First-principles data

[r2SCAN meta-GGA] Sc5HfTi2N8 in P2/m: contrast of the reflectance between polarisations at 555 nm = 4 points